Computed values

We ran optB88-vdW on 1T-NbSe2 (space group P-3m1, trigonal) and found that its cell volume (Z = 1) is 67.82 Å³.

When InCuNi (space group F-43m, cubic) is calculated with DFT (r2SCAN), the unit cell volume is 195.4 Å³ and the number of formula units Z is 4.